Calculated properties

formula	symmetry	functional	result
KH3F4	R-3c	r2SCAN	E_hull 0.0 meV/atom; E_coh per atom 3.50 eV per atom; density 2.13 g cm⁻³
IrAg2Sr2O6	C2/m	r2SCAN	E_hull 102 meV/atom; E_coh per atom 4.49 eV per atom; density 5.70 g cm⁻³; energy of formation including the spin-orbit interaction -1.452 eV per atom
RbLiPuS3	Cmcm	r2SCAN+rVV10	E_hull 0.0 meV/atom; E_coh per atom 4.29 eV per atom; density 4.81 g cm⁻³; energy of formation including the spin-orbit interaction -1.733 eV per atom
Fe2NaFrCl8	C2/m	r2SCAN+U+rVV10	E_hull 27 meV/atom; density 2.93 g cm⁻³; energy of formation including the spin-orbit interaction -1.437 eV per atom
ZnMgSi2O6	Pbca	r2SCAN	E_hull 6 meV/atom; E_coh per atom 5.73 eV per atom; density 3.72 g cm⁻³
FrWCl6	C2/c	r2SCAN+U+rVV10	E_hull 0.0 meV/atom; density 4.48 g cm⁻³
CrTlK2Cl6	P21/c	r2SCAN+U+rVV10	E_hull 30 meV/atom; density 3.31 g cm⁻³; energy of formation including the spin-orbit interaction -1.689 eV per atom
InLiCs2F6	Fm-3m	r2SCAN	E_hull 24 meV/atom; E_coh per atom 4.06 eV per atom; density 5.08 g cm⁻³